Calculated properties

formula; space group; theory; result
rhombohedral InGaAl₂P₄; R3m; DFT (PBE); "unit-cell volume (hexagonal axes) 532.2 Å³; number of formula units Z 3"
tetragonal TiO₂; P4₂/nmc; DFT (PBEsol); "unit-cell volume (Z = 2) 58.00 Å³; volume per atom 9.667 Å³"
Ac3Cu2Si4; C2/m; DFT (r2SCAN); "unit-cell volume 420.3 Å³; number of formula units Z 2; volume per atom 23.35 Å³"
orthorhombic GdCoAl₄; Pmma; DFT (r2SCAN); unit-cell volume (12 atoms) 203.8 Å³